DFT results

Ge2 Mo2 Nb1 Si4 (space group Fmm2) / DFT-PBEsol / unit cell volume: 510.3 Å³ / number of formula units Z: 4